BaCaIr$_2$N$_2$ [P$\bar{4}$m2] | r2SCAN | unit-cell volume: 111.5 Å³ | number of formula units Z: 1
Al$_3$PAs$_2$ [Cmc2$_1$] | GFN1-xTB (tight binding) | unit-cell volume (Z = 4): 515.7 Å³
Cd$_2$LaNi [Cmcm] | BEEF-vdW | unit-cell volume (16 atoms): 364.4 Å³ | volume per atom: 22.78 Å³
Zr$_2$SeS [Imma] | GFN1-xTB (tight binding) (remark: doubtful: it relaxed to a cell whose proportions differ from the given one's by over 8%) | unit-cell volume: 336.6 Å³ | number of formula units Z: 4
YSc$_2$InN$_4$ [Pmmm] | r2SCAN | unit-cell volume (Z = 1): 101.0 Å³
LiV$_2$F$_7$ [Immm] | r2SCAN+rVV10 | unit-cell volume: 407.6 Å³ | number of formula units Z: 4 | volume per atom: 10.19 Å³
RbAlS2 [Ama2] | PBEsol | unit-cell volume (16 atoms): 493.3 Å³ | volume per atom: 30.83 Å³
K$_2$PdCl$_4$ [P4/mmm] | PET-MAD-S 1.6 (machine-learned potential) | unit-cell volume: 203.6 Å³ | number of atoms in the cell: 7 | volume per atom: 29.09 Å³
ZrGeO4 [I-4m2] | PBEsol | unit-cell volume: 149.5 Å³ | number of atoms in the cell: 12
layered α-LiAlO$_2$ | MS2 | unit-cell volume (hexagonal axes, 12 atoms): 94.99 Å³
CsRb$_3$Br$_4$F$_4$ [Amm2] | r2SCAN | unit-cell volume: 669.4 Å³ | number of formula units Z: 2
LaSn3SiP3S12 [P1] | r2SCAN | unit-cell volume (Z = 1): 476.4 Å³ | volume per atom: 23.82 Å³
La$_2$Pd$_3$Si [Fmmm] | r2SCAN | unit-cell volume (48 atoms): 1083 Å³ | volume per atom: 22.56 Å³
PdSeS [P2$_1$/c] | PET-MAD-S 1.6 (machine-learned potential) (remark: doubtful: it relaxed to a cell whose proportions differ from the given one's by over 8%) | unit-cell volume (12 atoms): 261.3 Å³
bcc Fe [Im$\bar{3}$m] | PBE | unit-cell volume (2 atoms): 22.70 Å³
HfTi$_2$Pt$_4$Bi$_4$ [I$\bar{4}$2m] | r2SCAN | unit-cell volume: 515.3 Å³ | number of formula units Z: 2 | volume per atom: 23.42 Å³